Computed values

anticotunnite Li2S | DFT (r2SCAN) | static relative permittivity 13.9